Zn₂CoTeO₆ [C2/c]; r2SCAN+U; magnitude of ms(Co) with SOC 2.60 μB
Y₄SnSe₂ [Cmcm]; r2SCAN+rVV10; saturation magnetisation μ_0M_s 0.018 T; Fermi-level spin polarization -10 %
RbUCl₆ [R3̄m]; r2SCAN+U shifted to the HSE06 gap; long-wavelength limit of the optical refractive index n∞ 1.78; high-frequency dielectric constant ε∞ 3.16; refractive index at 589 nm 1.83; long-wavelength Δn 0.023; 589 nm birefringence 0.026; Abbe number 19
DyAg₂Al₂(113) slab [P4/nmm]; r²SCAN; surface formation energy 1.3 J m⁻²
ScInO3 [R-3], at 300 K; r²SCAN; κL along a in a single 100 nm grain 6.2 W/(m·K); κL along b in a single 100 nm grain 6.2 W/(m·K); lattice contribution to the thermal conductivity along c within one grain of size 100 nm 5.5 W/(m·K)
BaCr₂As₂ [I4/mmm]; r²SCAN; plasma frequency ωp 3.07 eV; √⟨v_F²⟩ 3.81 ×10⁵ m/s; electrical resistivity times electron MFP 20.5 ×10⁻¹⁶ Ω m²; min. plasma freq. 1.92 eV; maximum plasma energy ħω_p 3.50 eV; ρλ along the most favorable axis 15.4 ×10⁻¹⁶ Ω m²
hexagonal La₂O₃, Ge_La–V_La complex; HSE (remark: the host may rearrange around Ge_La–v_La(-4); Ge_La–v_La(-4) may not be converged; Ge_La–v_La can rearrange into a lower defect); binding energy for Ge_La¹⁻ + V_La³⁻ → (Ge_La-V_La)⁴⁻ (isolated defects minus complex) 0.08 eV
Y₂Sc₃Rh₂ [C2/m]; r²SCAN; magnetic moment per atom 0.1 Bohr magnetons per atom
TmMnGe [Pnma]; r²SCAN; unscreened free-carrier plasma energy ħω_p 1.51 eV; lowest plasmon energy 15.79 eV; solar energy absorption of an opaque layer 52 %; VLT (10 nm film) 28 %; avg. Im ε_inter for λ from 800 to 2500 nm 24
BaAgSeF [P4/nmm], Ba on Ag's site, in the growth that favours it most; r2SCAN with HSE06 band edges (remark: further charges may be stable); E_f(q = -1, EF = E_VBM) 5.99 eV; E_f(q = -2, EF = E_VBM) 8.79 eV
AgZnInTe₃ [Cm], point defect V_Te, at (0.49, 0, 0.25), Wyckoff 2a; DD-RSH-CAM (remark: further charges may be stable); charge-state transition level (2+/0) referenced to the VBM 0.21 eV; charge-state transition level (2+/0) under the CBM 1.11 eV
amorphous Si56B44 oxynitride with 54% N; r2SCAN+rVV10 (remark: a learned potential made the glass); mass density ρm 2.563 g/cm3; elastic modulus (E) 154.376 GPa; mean cation coordination number 3.567; average distance between bonded atoms 1.598 angstrom; formation energy -1.736 eV per atom
Pd(SO₄)₂·2H₂O [P2₁/c]; r2SCAN+rVV10; V/N 10 Å³/atom
Ba₂Mn₂FeCoP₄ [C222]; PET-OMAD-S (machine-learned potential); V/N 17 Å³/atom
FrRbK₂Cl₄ [P2/m], in the unit cell of CsRbK₂Cl₄; GGA-PBEsol; strong-absorption onset (α = 10 μm⁻¹) 5.757 eV; reflectance at 589 nm 6.623 %; refractive index at 589 nm 1.693; extinction coefficient κ (λ = 589 nm) 0.000; refractive index at 193 nm 2.086; extinction coefficient κ (λ = 193 nm) 0.328
Ge(SeO₃)₂ [P2₁/c], neutral point defect V_O, in the oxygen-rich limit, 4e position at fractional coordinates 0.28, 0.16, 0.98; r²SCAN; E_f 3.1 eV
pyrochlore Ca₂Ru₂O₇; r²SCAN; one-dimensional rms displacement of Ca atoms at 0 K 0.051 angstrom; one-dimensional rms displacement of Ru atoms at 0 K 0.030 angstrom; one-dimensional rms displacement of O atoms at 0 K 0.056 angstrom
CuAgAsO3 [Pc]; r²SCAN; calculated minimum direct energy gap 1.168 eV
Lu2O2Se [P-3m1]; r²SCAN; m*_DOS (electrons) 0.49 m0; effective density of states for electrons at room temperature 8.7e+18 cm⁻³; splitting between the lowest and second-lowest conduction bands 1.82 eV; mh* 0.72 m0; effective hole mass for density of states calculations 2.0 m0; hole effective density of states (Nv) at room temperature 7.3e+19 cm⁻³
HfZr₂Pd₄Sb₄ [I4̄2m], for T = 300 K; r²SCAN; median free path of the heat carriers 93 nm; median vg (heat carriers) 2.2 km/s; median lifetime of heat-carrying phonons 33 ps
BaCaSi [Pnma], for T = 300 K; r²SCAN; phonon thermal conductivity along the a axis 1.8 W/(m·K); lattice thermal conductivity along [010] 2.3 W/(m·K); LTC along the c-axis 1.9 W/(m·K)
TiFeRhAl [F4̄3m]; r²SCAN; V/N 13 Å³/atom
ZnCr₂O₄ [Fd3̄m]; HSEsol; calculated bandgap energy 4.5 eV
Ba₃NiNb₂O₉ [P3̄m1], for T = 600 K; r2SCAN+U; cubic-to-harmonic force ratio in percent at classical thermal displacements 20; four-phonon percentage of the total scattering rate of heat-carrying phonons 11; percentage contribution of tunneling to thermal conductivity 23